Simulation summary

rhombohedral NaY3Bi2Te2 (R-3m) was studied in r2SCAN+rVV10, where its average volume per atom equals 31.2 A^3/atom. monoclinic LiAsTe2 (Cc) was studied in r2SCAN, where its conduction-band density of states effective mass equals 1.18 m_0, its lightest principal electron mass equals 0.13 m_0, its electron effective mass in the heaviest direction equals 3.17 m_0, its CB to CB+1 separation ΔE at the CBM k-point equals 1.38 eV, its valence-band DOS effective mass equals 3.20 m_0 and its effective hole mass mh* along the direction of smallest mass equals 0.50 m_0.